Simulation summary

## cubic SiB31P32 in P-43m, Li_i
r²SCAN+rVV10 results
single-atom lithium binding energy in the host: -1.84 eV
intercalation voltage for one added Li atom: -1.84 V
volume change on inserting one Li atom: 5.5 Å^3
Δμ_tot of the cell upon incorporation of a single Li atom: 0.00 μB